Formula, Space group, Theory, Young's modulus calculated with HSE06 [GPa], HSE06 shear modulus G [GPa], Bulk modulus B [GPa]
tetragonal ThVO4, I4_1/amd, HSE, 139, 51, 166